Calculated properties

We ran GGA-PBEsol on CuF6Sn (#2) (-4.5% uniaxial strain parallel to [010]) and found that its highest spin moment of any atom is 0.751 μ_B, its E_strained − E_unstrained is 2.136 meV per atom and its uniaxial normal stress (compression negative) is -1.159 GPa.

We ran HSE on Al on Zr's site next to Ta on Hf's site in HfZrO4 (Pc) (an ordered alloy) and found that its total magnetic moment in charge state +1 is 1 μ_B, its total magnetic moment in charge state 0 is 0 μ_B, its total magnetic moment in charge state -1 is 1 μ_B and its total magnetic moment in charge state -2 is 0 μ_B.

When Al2CrIr2MgTi2 (#115) is calculated with r²SCAN, the g(EF) is 0.19 per eV per atom.

We ran r²SCAN on F2HTl (#166) (-1% uniaxial strain parallel to [0001]) and found that its lattice parameter a is 4.300 Å, its lattice parameter c is 14.54 Å, its ρ_calc is 5.209 g cm⁻³, its average nearest-neighbor distance is 1.552 Å, its minimum first-shell distance around Tl is 2.796 Å and its maximum first-shell Tl–neighbour separation r_max is 2.796 Å.